Computed values

BaCaPt [Pnma], no spin
functional: r2SCAN meta-GGA
ΔH_f: -0.7 eV/atom

hexagonal As₂Ca₃P [P6̄2m]
functional: r²SCAN+rVV10
ΔH_f: -1.3 eV/atom

cubic CdCeHg₂ [Fm3̄m]
functional: r2SCAN meta-GGA
ΔH_f: -0.4 eV/atom

monoclinic Hg₂WO₄ (mercurous tungstate) [P2/c]
functional: r²SCAN+rVV10
ΔH_f: -1.4 eV/atom
measured: Hg2WO4 (phase not stated): formation enthalpy -958 kJ/mol (298 K)

cubic IrSbTa [F4̄3m]
functional: DFT (PBE)
ΔH_f: -0.2 eV/atom

cubic F₆KRb₂Tl [Fm3̄m]
functional: r2SCAN meta-GGA
ΔH_f: -2.6 eV/atom

trigonal Sr₃ZnNb₂O₉ (strontium zinc niobate) [P3̄m1]
functional: r2SCAN meta-GGA
ΔH_f: -3.0 eV/atom

trigonal I₂Pb₂Te [P3̄m1]
functional: vdW-DF3-opt2
ΔH_f: -0.5 eV/atom

La4AsP3 [Pm-3m]
functional: DFT-LDA
ΔH_f: -1.5 eV/atom

HfRh3 [Pm-3m]
functional: DFT (PBE)
ΔH_f: -0.7 eV/atom

monoclinic AuRbSe₃ [C2/c]
functional: r²SCAN+rVV10
ΔH_f: -0.5 eV/atom

hexagonal KTl₂ [P6/mmm]
functional: r2SCAN meta-GGA
ΔH_f: -0.1 eV/atom

Ba2Cd2SbAs2 [C2/m]
functional: r²SCAN+rVV10
ΔH_f: -0.9 eV/atom

cubic As₂K [Fd3̄m]
functional: DFT (PBEsol)
remark: doubtful
ΔH_f: -0.2 eV/atom
measured: As2K (phase not stated): formation enthalpy -127.2 kJ/mol (298 K)

IrBe2 [P4/nmm]
functional: DFT (PBEsol)
ΔH_f: -0.4 eV/atom

cubic HgLiO₄Re [F4̄3m]
functional: r2SCAN meta-GGA
ΔH_f: -1.7 eV/atom

cubic Cd₃Rh₄Sn [Im3̄m]
functional: r2SCAN meta-GGA
ΔH_f: -0.3 eV/atom

tetragonal Ba₂IrN₂Pt [P4/mmm]
functional: r2SCAN meta-GGA
ΔH_f: -0.8 eV/atom

hexagonal B₄Os₃Ru [P6̄m2]
functional: r2SCAN meta-GGA
ΔH_f: -0.3 eV/atom

cubic Cl₆Cs₂MgSn [Fm3̄m]
functional: r²SCAN+rVV10
ΔH_f: -2.0 eV/atom

SmTl [Pm-3m]
functional: r2SCAN meta-GGA
ΔH_f: -0.5 eV/atom

tetragonal Ge₂VZr [P4/mmm]
functional: SevenNet-l3i5 (machine-learned potential)
ΔH_f: -0.3 eV/atom

rhombohedral B₂HfNb [R3̄m]
functional: SevenNet-0 (machine-learned potential)
ΔH_f: -0.5 eV/atom

orthorhombic Cu₂TaTi [Pmmm]
functional: DFT (PBE)
ΔH_f: 0.0 eV/atom

cubic AsInMo₆ [Pm3̄]
functional: PET-OMAD-S (machine-learned potential)
ΔH_f: 0.0 eV/atom

hexagonal LiMo₃Se₃ (lithium molybdenum selenide) [P6₃/m]
functional: r2SCAN meta-GGA
ΔH_f: -0.7 eV/atom

tetragonal AgVO₃ (silver metavanadate) [I4₁md]
functional: r²SCAN+rVV10
ΔH_f: -1.8 eV/atom

monoclinic BiSbSeTe₂ [Cm]
functional: r²SCAN+rVV10
remark: doubtful: it includes the strain energy of another functional's geometry
ΔH_f: -0.2 eV/atom

orthorhombic Ba₃Li₄Sb₄ [Immm]
functional: r²SCAN+rVV10
ΔH_f: -1.1 eV/atom

double perovskite Ba₂MgMoO₆
functional: r²SCAN+rVV10
ΔH_f: -3.0 eV/atom

Li8Pd9Pb3 [R-3m]
functional: r2SCAN meta-GGA
ΔH_f: -0.4 eV/atom

tetragonal ClFeO₄W [P4/nmm]
functional: r2SCAN meta-GGA
ΔH_f: -1.9 eV/atom